* CaCo2Sn2 in I4/mmm: hybrid DFT (HSE06) frequency of the lowest Γ-point optical mode (negative values denote imaginary frequencies) 101.0 cm-1
* CoSiTi in P-62m, -1.2% uniaxial strain along [11-20]: PET-MAD-S 1.6 (machine-learned potential) frequency of the lowest Γ-point optical mode (negative values denote imaginary frequencies) 84.56 cm-1
* CaReF6 in R-3m: DFT-PBEsol frequency of the lowest Γ-point optical mode (negative values denote imaginary frequencies) -65.70 cm-1
* Al2AsB3P4 in R3m: DFT (r2SCAN) frequency of the lowest Γ-point optical mode (negative values denote imaginary frequencies) 84.16 cm-1
* BiLiOSe in P4/nmm, -1.5% biaxial strain in the (001) plane: DFT-PBEsol frequency of the lowest Γ-point optical mode (negative values denote imaginary frequencies) 59.24 cm-1, orientationally averaged electronic relative permittivity ε_r,∞ 8.765, mean long-wavelength refractive index 2.961
* Ba2Zn3Sn in Pmm2: DFT-PBEsol frequency of the lowest Γ-point optical mode (negative values denote imaginary frequencies) 53.23 cm-1, total EPC strength λ 0.485, electron mean free path (EMFP) at 300 K 4.359 nm
* AlSScSe3Zn in P1: DFT (r2SCAN) frequency of the lowest Γ-point optical mode (negative values denote imaginary frequencies) 68.67 cm-1, orientationally averaged electronic relative permittivity ε_r,∞ 5.488, mean long-wavelength refractive index 2.343
* Hg5S3SeTe in R3m: DFT (r2SCAN) frequency of the lowest Γ-point optical mode (negative values denote imaginary frequencies) 13.57 cm-1
* monoclinic tetrathiafulvalene (C6H4S4), at 2 GPa: rVV10 frequency of the lowest Γ-point optical mode (negative values denote imaginary frequencies) 52.13 cm-1
* Sn3Si7 in I-4m2: DFT-PBEsol frequency of the lowest Γ-point optical mode (negative values denote imaginary frequencies) 29.57 cm-1
* AgCa6Pt in Amm2: DFT-PBEsol frequency of the lowest Γ-point optical mode (negative values denote imaginary frequencies) 56.88 cm-1
* CuO in P42/mmc, -2.4% uniaxial strain along [100]: WC frequency of the lowest Γ-point optical mode (negative values denote imaginary frequencies) 164.9 cm-1